DFT results

Task: estimate the rVV10 result for Mo2 S3 Te5 V2 [No. 156].
Answer: conventional cell volume 277.0 Å³ and number of formula units Z 1

Q: What does SevenNet-0 (machine-learned potential) give for Hf1 O6 Sr2 Ta1 [No. 123]?
A: The conventional cell volume is 138.5 Å³ and the number of formula units Z is 1.

Q: What does r2SCAN meta-GGA give for Al5 As1 P4 [No. 82]?
A: The conventional cell volume is 418.6 Å³ and the number of formula units Z is 2.

Q: What does r2SCAN meta-GGA give for Al2 In2 P3 Sb1 [No. 38]?
A: The conventional cell volume is 401.0 Å³ and the number of formula units Z is 2.

Q: What does PET-OMat-S (machine-learned potential) give for Br1 Cl1 Cu2 [No. 26]?
A: The conventional cell volume is 171.1 Å³, the number of formula units Z is 2 and the volume per atom is 21.39 Å³.

Task: estimate the GGA-PBE result for As1 Si1 Ta1 [No. 129].
Answer: conventional cell volume (6 atoms) 98.13 Å³ and volume per atom 16.36 Å³

Q: What does r2SCAN meta-GGA give for Mo5 V1 [No. 65]?
A: The conventional cell volume is 182.6 Å³, the number of formula units Z is 2 and the volume per atom is 15.22 Å³.

Q: What does r2SCAN meta-GGA give for Sr2GdRuO6 [P21/c]?
A: The conventional cell volume is 279.0 Å³, the number of formula units Z is 2 and the volume per atom is 13.95 Å³.